Calculations on PuIBr in C2/m, #12 with r2SCAN+rVV10 yield an energy above hull of 37 meV/atom, a cohesive energy of 3.78 eV/atom, a states at Fermi level of 0.61 per eV per atom, an unenhanced Sommerfeld coefficient of 4.29 mJ/(mol K²), a density of 7.20 g/cm³ and a formation energy with spin-orbit coupling of -1.501 eV/atom. Calculations on CuPdSe in C2/m, #12 with r2SCAN meta-GGA yield an energy above hull of 107 meV/atom, a cohesive energy of 3.67 eV/atom, a states at Fermi level of 0.50 per eV per atom, an unenhanced Sommerfeld coefficient of 3.57 mJ/(mol K²) and a density of 8.32 g/cm³. With r2SCAN meta-GGA, we obtain for Ni₉In₂Sn in P4/mmm, #123 an energy above hull of 51 meV/atom, a cohesive energy of 4.23 eV/atom, a states at Fermi level of 0.77 per eV per atom, an unenhanced Sommerfeld coefficient of 21.7 mJ/(mol K²), a density of 9.61 g/cm³ and a formation energy with spin-orbit coupling of -0.069 eV/atom. Calculations on Hf₄FePd in P4/mcc, #124 with r2SCAN meta-GGA yield an energy above hull of 81 meV/atom, a cohesive energy of 5.94 eV/atom, a states at Fermi level of 1.03 per eV per atom, an unenhanced Sommerfeld coefficient of 14.58 mJ/(mol K²), a density of 12.82 g/cm³ and a formation energy with spin-orbit coupling of -0.245 eV/atom. Calculations on Ca₂TiTaN₄ in P2/m, #10 with r2SCAN meta-GGA yield an energy above hull of 37 meV/atom, a cohesive energy of 6.05 eV/atom, a states at Fermi level of 0.23 per eV per atom, an unenhanced Sommerfeld coefficient of 4.32 mJ/(mol K²), a density of 6.43 g/cm³ and a formation energy with spin-orbit coupling of -1.556 eV/atom. With r2SCAN meta-GGA, we obtain for CaNiIrSi₂ in I4̄m2, #119 an energy above hull of 21 meV/atom, a cohesive energy of 5.46 eV/atom, a states at Fermi level of 0.41 per eV per atom, an unenhanced Sommerfeld coefficient of 4.85 mJ/(mol K²), a density of 7.23 g/cm³ and a formation energy with spin-orbit coupling of -0.809 eV/atom. With r2SCAN meta-GGA, we obtain for Ca₂IrSi₂ in C2/m, #12 an energy above hull of 25 meV/atom, a cohesive energy of 4.90 eV/atom, a states at Fermi level of 0.35 per eV per atom, an unenhanced Sommerfeld coefficient of 4.10 mJ/(mol K²), a density of 5.33 g/cm³ and a formation energy with spin-orbit coupling of -0.765 eV/atom. With r2SCAN meta-GGA, we obtain for Sr₂Ag₃AlSn₄ in P4̄m2, #115 an energy above hull of 4 meV/atom, a cohesive energy of 3.27 eV/atom, a states at Fermi level of 0.29 per eV per atom, an unenhanced Sommerfeld coefficient of 6.7 mJ/(mol K²), a density of 6.58 g/cm³ and a formation energy with spin-orbit coupling of -0.384 eV/atom. With r2SCAN meta-GGA, we obtain for Ba2Zn3InGa4 in P-4m2 an energy above hull of 40 meV/atom, a cohesive energy of 2.63 eV/atom, a states at Fermi level of 0.36 per eV per atom, an unenhanced Sommerfeld coefficient of 8.6 mJ/(mol K²) and a density of 6.28 g/cm³. With r2SCAN meta-GGA, we obtain for Nb₂V₃Mo₆ in C2/m, #12 an energy above hull of 60 meV/atom, a cohesive energy of 5.59 eV/atom, a states at Fermi level of 0.62 per eV per atom, an unenhanced Sommerfeld coefficient of 16.2 mJ/(mol K²) and a density of 8.99 g/cm³. Calculations on Sc₃CuC₂ in P6₃/mmc, #194 with r2SCAN meta-GGA yield an energy above hull of 127 meV/atom, a cohesive energy of 5.63 eV/atom, a states at Fermi level of 0.06 per eV per atom, an unenhanced Sommerfeld coefficient of 0.78 mJ/(mol K²) and a density of 4.05 g/cm³. With r2SCAN meta-GGA, we obtain for CrCo2Pd9 in P4/mmm an energy above hull of 33 meV/atom, a cohesive energy of 4.19 eV/atom, a states at Fermi level of 1.20 per eV per atom, an unenhanced Sommerfeld coefficient of 33.8 mJ/(mol K²) and a density of 10.82 g/cm³. With r2SCAN meta-GGA, we obtain for Zr₃Ru in Immm, #71 an energy above hull of 38 meV/atom, a cohesive energy of 6.16 eV/atom, a states at Fermi level of 0.95 per eV per atom, an unenhanced Sommerfeld coefficient of 8.92 mJ/(mol K²) and a density of 7.74 g/cm³. Calculations on Ce₄CBr₄Cl in C2/m, #12 with r2SCAN+U yield an energy above hull of 5 meV/atom, a states at Fermi level of 0.28 per eV per atom, an unenhanced Sommerfeld coefficient of 6.5 mJ/(mol K²) and a density of 5.31 g/cm³. Calculations on La₆Zn₂N in P2₁/c, #14 with r2SCAN meta-GGA yield an energy above hull of 54 meV/atom, a cohesive energy of 3.95 eV/atom, a states at Fermi level of 0.77 per eV per atom, an unenhanced Sommerfeld coefficient of 16.29 mJ/(mol K²) and a density of 6.11 g/cm³. Calculations on Ni₃Fe(PO₄)₄ in Pm, #6 with r2SCAN+U yield an energy above hull of 117 meV/atom, a states at Fermi level of 0.12 per eV per atom, an unenhanced Sommerfeld coefficient of 7.0 mJ/(mol K²) and a density of 3.93 g/cm³. Calculations on CrTe₂ (chromium ditelluride) in C2/m, #12 with r2SCAN+rVV10 yield an energy above hull of 21 meV/atom, a cohesive energy of 3.28 eV/atom, a states at Fermi level of 0.27 per eV per atom, an unenhanced Sommerfeld coefficient of 1.89 mJ/(mol K²), a density of 6.58 g/cm³ and a formation energy with spin-orbit coupling of -0.358 eV/atom. With r2SCAN meta-GGA, we obtain for MoCr₅Ir₆ in Immm, #71 an energy above hull of 24 meV/atom, a cohesive energy of 5.72 eV/atom, a states at Fermi level of 0.91 per eV per atom, an unenhanced Sommerfeld coefficient of 25.7 mJ/(mol K²), a density of 15.08 g/cm³ and a formation energy with spin-orbit coupling of -0.241 eV/atom. Calculations on Ba6Rh2PdAg in R3 with r2SCAN meta-GGA yield an energy above hull of 71 meV/atom, a cohesive energy of 3.24 eV/atom, a states at Fermi level of 0.68 per eV per atom, an unenhanced Sommerfeld coefficient of 16.1 mJ/(mol K²) and a density of 5.23 g/cm³. Calculations on ScRh2Al in P4/mmm with r2SCAN meta-GGA yield an energy above hull of 23 meV/atom, a cohesive energy of 5.76 eV/atom, a states at Fermi level of 0.14 per eV per atom, an unenhanced Sommerfeld coefficient of 1.36 mJ/(mol K²) and a density of 7.81 g/cm³. Calculations on La₂CoO₅ in Pnma, #62 with r2SCAN+U yield an energy above hull of 94 meV/atom, a states at Fermi level of 0.22 per eV per atom, an unenhanced Sommerfeld coefficient of 4.16 mJ/(mol K²) and a density of 5.75 g/cm³. Calculations on Ag5AuSe4 in C2/m with r2SCAN meta-GGA yield an energy above hull of 69 meV/atom, a cohesive energy of 2.85 eV/atom, a states at Fermi level of 0.19 per eV per atom, an unenhanced Sommerfeld coefficient of 4.5 mJ/(mol K²), a density of 8.15 g/cm³ and a formation energy with spin-orbit coupling of -0.063 eV/atom. Calculations on EuCd₂P₂ in P3̄m1, #164 with r2SCAN meta-GGA yield an energy above hull of 0.0 meV/atom, a cohesive energy of 2.98 eV/atom, a states at Fermi level of 0.02 per eV per atom, an unenhanced Sommerfeld coefficient of 0.25 mJ/(mol K²) and a density of 6.29 g/cm³. With r2SCAN meta-GGA, we obtain for La₆Si₂Bi in Immm, #71 an energy above hull of 47 meV/atom, a cohesive energy of 4.58 eV/atom, a states at Fermi level of 0.71 per eV per atom, an unenhanced Sommerfeld coefficient of 15.03 mJ/(mol K²), a density of 6.46 g/cm³ and a formation energy with spin-orbit coupling of -0.662 eV/atom. With r2SCAN meta-GGA, we obtain for Sr2Mg5Zn5 in Pmmm an energy above hull of 38 meV/atom, a cohesive energy of 1.76 eV/atom, a states at Fermi level of 0.44 per eV per atom, an unenhanced Sommerfeld coefficient of 12.4 mJ/(mol K²) and a density of 3.89 g/cm³. With r2SCAN meta-GGA, we obtain for Y2Mn2Ni15 in R-3m an energy above hull of 40 meV/atom, a cohesive energy of 4.67 eV/atom, a states at Fermi level of 0.83 per eV per atom, an unenhanced Sommerfeld coefficient of 37.2 mJ/(mol K²) and a density of 8.12 g/cm³. Calculations on MnFe₂CoP₂ in Pmc2₁, #26 with r2SCAN meta-GGA yield an energy above hull of 0.0 meV/atom, a cohesive energy of 4.50 eV/atom, a states at Fermi level of 0.17 per eV per atom, an unenhanced Sommerfeld coefficient of 2.40 mJ/(mol K²) and a density of 7.12 g/cm³. Calculations on AgBiMgTe₃ in P2₁/m, #11 with r2SCAN+rVV10 yield an energy above hull of 96 meV/atom, a cohesive energy of 2.89 eV/atom, a states at Fermi level of 0.011 per eV per atom, an unenhanced Sommerfeld coefficient of 0.18 mJ/(mol K²), a density of 6.82 g/cm³ and a formation energy with spin-orbit coupling of -0.348 eV/atom. With r2SCAN+rVV10, we obtain for Ba₂N (dibarium nitride) in P3̄m1, #164 an energy above hull of 0.0 meV/atom, a cohesive energy of 3.72 eV/atom, a states at Fermi level of 0.60 per eV per atom, an unenhanced Sommerfeld coefficient of 4.23 mJ/(mol K²) and a density of 4.62 g/cm³. With r2SCAN meta-GGA, we obtain for Ca₂Rh₂In₃Sn in Cm, #8 an energy above hull of 0.0 meV/atom, a cohesive energy of 3.84 eV/atom, a states at Fermi level of 0.48 per eV per atom, an unenhanced Sommerfeld coefficient of 9.04 mJ/(mol K²), a density of 7.00 g/cm³ and a formation energy with spin-orbit coupling of -0.654 eV/atom. With r2SCAN meta-GGA, we obtain for Ag₆Au₂In in C2/c, #15 an energy above hull of 49 meV/atom, a cohesive energy of 2.98 eV/atom, a states at Fermi level of 0.25 per eV per atom, an unenhanced Sommerfeld coefficient of 5.40 mJ/(mol K²), a density of 11.85 g/cm³ and a formation energy with spin-orbit coupling of -0.042 eV/atom. Calculations on CaZr₂Ir₃ in P4/mmm, #123 with r2SCAN meta-GGA yield an energy above hull of 18 meV/atom, a cohesive energy of 6.60 eV/atom, a states at Fermi level of 0.51 per eV per atom, an unenhanced Sommerfeld coefficient of 7.26 mJ/(mol K²), a density of 11.78 g/cm³ and a formation energy with spin-orbit coupling of -0.770 eV/atom.